Task: estimate the HISS result for TaYGe (P4/nmm).
Answer: unit cell volume (6 atoms) 125.7 Å³

Task: estimate the SOGGA result for NbPtAl2 (Cmmm).
Answer: volume of the conventional unit cell (Z = 2) 121.8 Å³

Q: What does r2SCAN give for ZnAgSi₃AsP₄ (P1)?
A: The unit-cell volume (10 atoms) is 196.8 Å³.

Task: estimate the LAK result for TiMnCoSn (F-43m).
Answer: unit cell volume (Z = 4) 227.3 Å³ and volume per atom 14.21 Å³

Task: estimate the optB86b-vdW result for Cu₂AgSbS₄ (I4̄2m).
Answer: unit-cell volume 334.9 Å³ and number of atoms in the cell 16

Task: estimate the r²SCAN+rVV10 result for InSbS (R3̄m).
Answer: cell volume (hexagonal axes, 18 atoms) 533.3 Å³

Task: estimate the PET-OMAD-S (machine-learned potential) result for CuLi₂P (P6₃/mmc).
Answer: unit cell volume 105.0 Å³ and number of formula units Z 2

Task: estimate the r2SCAN result for Mg₄NdCa₂Ge₄ (C2/m).
Answer: unit-cell volume (Z = 4) 990.4 Å³

Task: estimate the r²SCAN+D3(BJ) result for wurtzite BP.
Answer: cell volume V 46.12 Å³ and number of atoms in the cell 4

Q: What does PBEsol give for SnTiCd₂O₆ (R3)?
A: The unit cell volume (hexagonal axes, Z = 3) is 373.2 Å³.

Task: estimate the r2SCAN result for Zr₄BaO₉ (Pmmn).
Answer: unit cell volume 433.3 Å³, number of formula units Z 2 and volume per atom 15.48 Å³

Task: estimate the HSE06 result for SnRbI₂Cl (Pnma).
Answer: unit cell volume (Z = 4) 820.4 Å³ and volume per atom 41.02 Å³

Q: What does OFR2 give for CuS (P63mc)?
A: The cell volume V (16 atoms) is 272.3 Å³.

Task: estimate the r2SCAN result for MoNa₃O₃N (Pmn2₁).
Answer: unit cell volume 250.9 Å³ and number of atoms in the cell 16

Task: estimate the LDA result for NbVO₅ (P4/nmm) (remark: doubtful: it relaxed to a cell whose proportions differ from the given one's by over 8%).
Answer: volume of the unit cell 174.9 Å³ and number of formula units Z 2

Task: estimate the r2SCAN result for Mn₄CsAs₃ (P4/mmm).
Answer: unit cell volume (Z = 1) 190.2 Å³

Q: What does r2SCAN give for MnCu5Au4 (C2/m)?
A: The unit cell volume is 286.8 Å³, the number of formula units Z is 2 and the volume per atom is 14.34 Å³.

Task: estimate the GFN1-xTB (tight binding) result for GaInN₂ (P4̄m2).
Answer: volume of the unit cell (4 atoms) 59.34 Å³ and volume per atom 14.83 Å³

Q: What does r2SCAN give for RhAuPtCaO₆ (P2/m)?
A: The unit-cell volume is 119.3 Å³ and the number of formula units Z is 1.

Q: What does MACE-MPA-0 (machine-learned potential) give for Pt₂IrMo₃ (P2/m)?
A: The volume of the unit cell is 181.1 Å³ and the number of formula units Z is 2.

Q: What does BEEF-vdW give for In2AlGaS4 (I-42m)?
A: The unit-cell volume (16 atoms) is 394.3 Å³.

Q: What does r²SCAN+U give for NiAc₂PbO₆ (C2/m)?
A: The volume of the unit cell is 282.8 Å³ and the number of formula units Z is 2.

Q: What does r²SCAN+U give for CuCeNa₂F₈ (P1̄)?
A: The volume of the unit cell (12 atoms) is 160.3 Å³.

Q: What does r2SCAN give for In₂La₃Si (P3̄m1)?
A: The cell volume is 173.5 Å³ and the number of atoms in the cell is 6.

Q: What does r2SCAN give for Zn₂NH₂Cl₃ (C2)?
A: The unit cell volume (Z = 2) is 282.4 Å³.

Q: What does PBEsol give for cubic perovskite CdCsF₃ (remark: doubtful)?
A: The cell volume V (5 atoms) is 88.57 Å³.

Q: What does r²SCAN+rVV10 give for ZnCa (Cmcm)?
A: The volume of the unit cell (Z = 4) is 206.0 Å³.

Q: What does r2SCAN give for InSb (Cmcm)?
A: The volume of the unit cell is 690.1 Å³, the number of formula units Z is 12 and the volume per atom is 28.76 Å³.

Task: estimate the r2SCAN result for AuMn₃W₂ (P6₃/mmc) (remark: doubtful).
Answer: volume of the unit cell 160.4 Å³ and number of formula units Z 2

Task: estimate the r²SCAN+U result for MoB₂O₆ (Pmn2₁).
Answer: cell volume 216.2 Å³ and number of atoms in the cell 18

Task: estimate the HSE06 result for tetragonal PbTiO3 (P4mm).
Answer: unit cell volume 67.90 Å³ and number of formula units Z 1

Q: What does r2SCAN give for Mo₃NiS₄ (P1̄)?
A: The cell volume V is 268.0 Å³ and the number of formula units Z is 2.